r²SCAN run on tetragonal Sr2Pd4SbAs3 (P-4m2) finished: shear modulus μ = 26.5 GPa, Young modulus = 72.6 GPa, Poisson ratio (ν) = 0.37, ρ_calc = 7.56 g cm⁻³, incompressibility K = 91.4 GPa, universal anisotropy factor AU = 0.24
r²SCAN, of the electrons alone, at long wavelengths run on perovskite SrBiO3 finished: n_max − n_min = 0.077, optical index n = 2.641
HSE06 + SOC run on Mg2TeSe (I-42d), holes finished: Seebeck coefficient S at T = 900 K and doping concentration 1e+18 cm⁻³ = 745 uV/K, Seebeck coefficient S at T = 900 K and doping concentration 1e+19 cm⁻³ = 547 uV/K, Seebeck coefficient S at T = 900 K and doping concentration 1e+20 cm⁻³ = 351 uV/K, Seebeck coefficient S at T = 900 K and doping concentration 1e+21 cm⁻³ = 166 uV/K
r²SCAN+rVV10 run on monoclinic TaNb2Te6 (C2/m) finished: magnetic moment = 0.00 μB/atom